tetragonal V2Y3N6 [I4/mmm, No. 139]; PBE; crystallographic density Dx 5.53 g/cm^3; energy above the lowest-energy combination of other phases 15 meV/atom; atomisation energy per atom 6.34 eV atom⁻¹; DOS at EF 0.23 per eV per atom